Hg substituting for In (site 1 of 2) in YScIn2N4 (space group P4mm) (1 in 8) was studied in GGA-PBEsol (remark: doubtful), where its net spin moment of the cell equals 0.186 μB and its largest spin moment on one atom equals 0.027 μB.
Within r²SCAN, a neutral boron antisite on the iron site (B_{Fe}) in FeB2O4 (space group #15) (28-atom cell) (remark: not the ground state) is found to have a net spin moment of the cell of 11 μB and a largest spin moment on one atom of 3.608 μB.
Within GGA-PBEsol, an antimony atom occupying a selenium lattice site (Sb_{Se}) (site 2 of 2) in Zn6SSe2Te3 (space group #8) (1 in 4) (remark: doubtful: it relaxed to a cell whose proportions differ from the given one's by over 8%) is found to have a net spin moment of the cell of 0.333 μB and a largest spin moment on one atom of 0.076 μB.
Within r2SCAN+rVV10, a copper atom occupying a zinc lattice site (Cu_{Zn}) (site 3 of 4) in MgZn2O3 (magnesium zinc oxide) (space group #38) (1 in 8) is found to have a net spin moment of the cell of 1 μB and a largest spin moment on one atom of 0.665 μB.
Within LDA, As substituting for S (site 3 of 3) in La3CuSnS7 (space group P63) (1 in 28) is found to have a net spin moment of the cell of 1 μB and a largest spin moment on one atom of 0.448 μB.
Within GGA-PBEsol, a neutral vacant sodium site (Va_{Na}) in intermetallic K2NaBi (space group #194) (32-atom cell) (remark: doubtful: the moment doesn't fit the electron count, so bands are partly filled on this k-mesh) is found to have a net spin moment of the cell of 0.876 μB and a largest spin moment on one atom of 0.166 μB.
Within r2SCAN+rVV10, Zn2Si33C35 (space group #146) (far pair) (remark: doubtful: the moment doesn't fit the electron count, so bands are partly filled on this k-mesh) is found to have a net spin moment of the cell of 3.851 μB and a largest spin moment on one atom of 0.234 μB.
Within TASK, an arsenic atom occupying a tellurium lattice site (As_{Te}) (site 1 of 2) in ordered CdSe0.6Te0.4 (space group #8) (1 in 6) (remark: doubtful: the moment doesn't fit the electron count, so bands are partly filled on this k-mesh) is found to have a net spin moment of the cell of 0.556 μB and a largest spin moment on one atom of 0.074 μB.
A neutral vacant iodine site (Va_{I}) in AgC4NH3I (space group #2) (60-atom cell) was studied in LDA, where its net spin moment of the cell equals 0.976 μB and its largest spin moment on one atom equals 0.046 μB.
A neutral cobalt antisite on the lithium site (Co_{Li}) in LiZrCoGe (lithium zirconium cobalt germanide) (space group #216) (32-atom cell) was studied in TM, where its net spin moment of the cell equals 2 μB and its largest spin moment on one atom equals 1.431 μB.
Within r²SCAN, a neutral vacant magnesium site (Va_{Mg}) (site 1 of 2) in Mg2GeO4 (space group #148) (42-atom cell) is found to have a net spin moment of the cell of 2 μB and a largest spin moment on one atom of 0.607 μB.
A chlorine atom occupying a sulfur lattice site (Cl_{S}) (site 2 of 7) in ordered W0.75Mo0.25S1.75Te0.25 (space group #156) (1 in 28) was studied in HSE06+D3(BJ) (remark: doubtful), where its net spin moment of the cell equals 1 μB.
An iodine atom occupying a chlorine lattice site (I_{Cl}) in a sheet of OsO2Cl2 (1 in 8) was studied in HISS (remark: doubtful), where its net spin moment of the cell equals 7.5 μB and its largest spin moment on one atom equals 0.977 μB.
Within r2SCAN+D3(BJ)-ATM, a ruthenium atom occupying a tantalum lattice site (Ru_{Ta}) in double perovskite Sr2YTaO6 (1 in 4) is found to have a net spin moment of the cell of 3 μB.
Within r2SCAN+D3(BJ), a germanium atom occupying an oxygen lattice site (Ge_{O}) (site 1 of 3) in Ta2O5 (tantalum oxide) (space group #59) (10% Ge) (remark: doubtful: the moment doesn't fit the electron count, so bands are partly filled on this k-mesh) is found to have a net spin moment of the cell of 0.857 μB and a largest spin moment on one atom of 0.294 μB.
Within GGA-PBEsol, a tungsten atom occupying a titanium lattice site (W_{Ti}) in β-Al2TiO5 (space group #63) (1 in 6) is found to have a net spin moment of the cell of 2 μB.
A tin atom occupying an arsenic lattice site (Sn_{As}) in Fr3Cu3As2 (francium copper arsenide) (space group #166) (1 in 8) was studied in r2SCAN+D3(BJ), where its net spin moment of the cell equals 1 μB and its largest spin moment on one atom equals 0.132 μB.
A neutral vacant bromine site (Va_{Br}) in BaBr2F8 (space group #82) (44-atom cell) was studied in TASK, where its net spin moment of the cell equals 3 μB and its largest spin moment on one atom equals 0.573 μB.
A neutral vacant cadmium site (Va_{Cd}) in CsGdCdSe3 (cesium gadolinium cadmium selenide) (space group #63) (36-atom cell) was studied in r²SCAN (remark: doubtful: the run may have ended in a false, metastable or unconverged electronic or spin state), where its net spin moment of the cell equals 44 μB.
Within r²SCAN, a niobium atom occupying a silicon lattice site (Nb_{Si}) in CuSiO3 (space group #51) (1 in 8) (remark: not the ground state) is found to have a net spin moment of the cell of 7 μB and a largest spin moment on one atom of 0.683 μB.
Within r²SCAN, a neutral vacant rubidium site (Va_{Rb}) in CsRbHgTe (cesium rubidium mercury telluride) (space group #216) (32-atom cell) is found to have a net spin moment of the cell of 1 μB and a largest spin moment on one atom of 0.201 μB.
A selenium atom occupying a chlorine lattice site (Se_{Cl}) in Cs2NaUCl6 (cesium sodium uranium chloride) (space group #225) (16.7% Se) was studied in mBEEF, where its net spin moment of the cell equals 2 μB and its largest spin moment on one atom equals 2.140 μB.
Cu substituting for Ag in AgFeS2 (space group I-42d) (1 in 16) was studied in GGA-PBEsol (remark: doubtful), where its net spin moment of the cell equals 0.118 μB and its largest spin moment on one atom equals 2.823 μB.
A neutral vacant germanium site (Va_{Ge}) (next to 4 Si) in SnSi2Ge3 (space group #186) (36-atom cell) was studied in LDA (remark: doubtful), where its net spin moment of the cell equals 0.209 μB and its largest spin moment on one atom equals 0.080 μB.
Within TASK, a chromium atom occupying an indium lattice site (Cr_{In}) (site 1 of 2) in ε-InSe (6.25% Cr) (remark: doubtful: the moment doesn't fit the electron count, so bands are partly filled on this k-mesh) is found to have a net spin moment of the cell of 3.222 μB and a largest spin moment on one atom of 3.405 μB.